Calculated properties

CsBiN in C2/m by r²SCAN+rVV10 -> N(E_F) 0.34 per eV per atom
Al3 Mn1 in Pmmn by r2SCAN -> N(E_F) 0.21 per eV per atom
Ag1 Co1 Sn4 in C2/c by r2SCAN -> N(E_F) 0.46 per eV per atom
Mo1 Ti3 Zn2 in P4/mmm by r2SCAN -> N(E_F) 0.81 per eV per atom
Bi1 Y5 in Cmmm by r2SCAN -> N(E_F) 0.84 per eV per atom
Sc5NiIr4 in P4/mmm by r2SCAN -> N(E_F) 0.31 per eV per atom
S8 Ta5 in P63/mmc by r2SCAN -> N(E_F) 0.35 per eV per atom
In1 Ir1 Rh1 Zn1 in F-43m by r2SCAN -> N(E_F) 0.28 per eV per atom